1. Eu8In3 (P-1), (1-10) surface, ending in Eu over Eu3In2: DFT-r2SCAN half the trace of the surface stress tensor (tensile positive) 0.1 N/m
2. Mn<sub>2</sub>S<sub>3</sub> (dimanganese trisulfide) (R-3), (0001) slab, a half-occupied layer of Mn termination above 3 S: DFT-r2SCAN half the trace of the surface stress tensor (tensile positive) -0.1 N/m
3. ScCu2 (I4/mmm), (110) surface, ending in ScCu2 over ScCu2: DFT-r2SCAN half the trace of the surface stress tensor (tensile positive) 2.0 N/m
4. Sr<sub>4</sub>Ga(CN<sub>2</sub>)N<sub>3</sub>(1 0 0) slab (P2<sub>1</sub>/c), N termination above C: DFT-r2SCAN half the trace of the surface stress tensor (tensile positive) -0.4 N/m
5. zinc blende cadmium monosulfide(1 0 0) slab (F-43m), a half-occupied layer of Cd termination above S: DFT-r2SCAN half the trace of the surface stress tensor (tensile positive) -0.2 N/m
6. PuSbTe(1 0 1) slab (P4/nmm), Te termination above Sb: r²SCAN+rVV10 half the trace of the surface stress tensor (tensile positive) 1.1 N/m
7. GdScS<sub>3</sub>(1 2 1) slab (Pnma), S termination above 2 S, S and S: DFT-r2SCAN half the trace of the surface stress tensor (tensile positive) 0.8 N/m
8. YCo<sub>12</sub>B<sub>6</sub>(10-11) slab (R-3m), a half-occupied layer of Y termination above 2 Co: DFT-r2SCAN half the trace of the surface stress tensor (tensile positive) 1.4 N/m
9. Mg2TiRh5B2 (P4/mbm), (110) surface, ending in half a plane of Ti over MgRh2: DFT-r2SCAN half the trace of the surface stress tensor (tensile positive) 2.6 N/m
10. Ti<sub>3</sub>Mn<sub>2</sub>Cu(1 0 1) slab (P4/mmm), TiMn termination above TiCu: DFT-r2SCAN half the trace of the surface stress tensor (tensile positive) 1.5 N/m
11. Ba<sub>5</sub>Ag<sub>2</sub>(1 0 0) slab (C2/c), a half-occupied layer of Ba termination above Ba and Ag: DFT-r2SCAN half the trace of the surface stress tensor (tensile positive) 0.1 N/m
12. wurtzite cadmium(II) telluride(21-30) slab, CdTe termination above CdTe: r²SCAN+rVV10 half the trace of the surface stress tensor (tensile positive) 0.2 N/m